Crystal & Symmetry & Method & Result \\
\hline
hexagonal As$_{4}$Ba$_{3}$P$_{2}$Sr$_{3}$ & P$\bar{6}$2m & r2SCAN+rVV10 & √⟨u_c²⟩ of Ba at 298 K 0.099 Å; u$_{rms}$ of Ba perpendicular to c at 298 K 0.101 Å; √⟨u_c²⟩ of Sr at 298 K 0.105 Å; u$_{rms}$ of Sr perpendicular to c at 298 K 0.101 Å; √⟨u_c²⟩ of As at 298 K 0.099 Å; u$_{rms}$ of As perpendicular to c at 298 K 0.111 Å \\
trigonal Ge$_{2}$O$_{9}$Sr$_{3}$Ti & P$\bar{3}$m1 & r2SCAN & √⟨u_c²⟩ of Sr at 298 K 0.071 Å; u$_{rms}$ of Sr perpendicular to c at 298 K 0.071 Å; √⟨u_c²⟩ of Ti at 298 K 0.056 Å; u$_{rms}$ of Ti perpendicular to c at 298 K 0.056 Å; √⟨u_c²⟩ of Ge at 298 K 0.050 Å; u$_{rms}$ of Ge perpendicular to c at 298 K 0.050 Å \\
kesterite-type Cu$_{2}$GeTe$_{4}$Zn & - & r2SCAN+rVV10 & √⟨u_c²⟩ of Cu at 298 K 0.124 Å; u$_{rms}$ of Cu perpendicular to c at 298 K 0.125 Å; √⟨u_c²⟩ of Zn at 298 K 0.121 Å; u$_{rms}$ of Zn perpendicular to c at 298 K 0.122 Å; √⟨u_c²⟩ of Ge at 298 K 0.099 Å; u$_{rms}$ of Ge perpendicular to c at 298 K 0.101 Å \\
SrLaMgRuO6 & Pc & r2SCAN & rms displacement of O along the a axis at 298 K 0.083 Å; square root of the b-axis mean-square displacement of O at 298 K 0.087 Å; √⟨u_c²⟩ of O at 298 K 0.085 Å \\
tetragonal CuIn$_{2}$MnTe$_{4}$ & I$\bar{4}$2m & r2SCAN+rVV10 & √⟨u_c²⟩ of Te at 298 K 0.166 Å; u$_{rms}$ of Te perpendicular to c at 298 K 0.152 Å \\
orthorhombic RhSSb & Pca2$_{1}$ & r2SCAN & rms displacement of Rh along the a axis at 298 K 0.058 Å; square root of the b-axis mean-square displacement of Rh at 298 K 0.057 Å; √⟨u_c²⟩ of Rh at 298 K 0.059 Å; rms displacement of Sb along the a axis at 298 K 0.061 Å; square root of the b-axis mean-square displacement of Sb at 298 K 0.062 Å; √⟨u_c²⟩ of Sb at 298 K 0.061 Å \\
orthorhombic CaMgPSbSr & Cmc2$_{1}$ & r2SCAN+rVV10 & rms displacement of Mg along the a axis at 298 K 0.095 Å; square root of the b-axis mean-square displacement of Mg at 298 K 0.098 Å; √⟨u_c²⟩ of Mg at 298 K 0.108 Å; rms displacement of Sb along the a axis at 298 K 0.090 Å; square root of the b-axis mean-square displacement of Sb at 298 K 0.096 Å; √⟨u_c²⟩ of Sb at 298 K 0.094 Å \\
triclinic Ca$_{3}$CoO$_{6}$Rh & P$\bar{1}$ & r2SCAN+U & rms displacement of Ca along the a axis at 298 K 0.078 Å; square root of the b-axis mean-square displacement of Ca at 298 K 0.080 Å; √⟨u_c²⟩ of Ca at 298 K 0.080 Å; rms displacement of Co along the a axis at 298 K 0.098 Å; square root of the b-axis mean-square displacement of Co at 298 K 0.095 Å; √⟨u_c²⟩ of Co at 298 K 0.097 Å \\
orthorhombic Cl$_{5}$PbRb$_{3}$ & Pnma & r2SCAN+rVV10 & rms displacement of Cl along the a axis at 298 K 0.176 Å; square root of the b-axis mean-square displacement of Cl at 298 K 0.158 Å; √⟨u_c²⟩ of Cl at 298 K 0.156 Å \\
orthorhombic FeO$_{4}$S & Pnma & r2SCAN+U & rms displacement of Fe along the a axis at 298 K 0.091 Å; square root of the b-axis mean-square displacement of Fe at 298 K 0.086 Å; √⟨u_c²⟩ of Fe at 298 K 0.095 Å; rms displacement of S along the a axis at 298 K 0.071 Å; square root of the b-axis mean-square displacement of S at 298 K 0.080 Å; √⟨u_c²⟩ of S at 298 K 0.073 Å \\
tetragonal Al$_{2}$GeMgN$_{4}$ & I$\bar{4}$2m & r2SCAN & √⟨u_c²⟩ of Mg at 298 K 0.070 Å; u$_{rms}$ of Mg perpendicular to c at 298 K 0.064 Å; √⟨u_c²⟩ of Al at 298 K 0.059 Å; u$_{rms}$ of Al perpendicular to c at 298 K 0.057 Å; √⟨u_c²⟩ of Ge at 298 K 0.053 Å; u$_{rms}$ of Ge perpendicular to c at 298 K 0.053 Å \\
triclinic O$_{24}$P$_{6}$Sb$_{3}$V & P1 & r2SCAN+U & rms displacement of V along the a axis at 298 K 0.068 Å; square root of the b-axis mean-square displacement of V at 298 K 0.068 Å; √⟨u_c²⟩ of V at 298 K 0.067 Å; rms displacement of Sb along the a axis at 298 K 0.061 Å; square root of the b-axis mean-square displacement of Sb at 298 K 0.061 Å; √⟨u_c²⟩ of Sb at 298 K 0.062 Å \\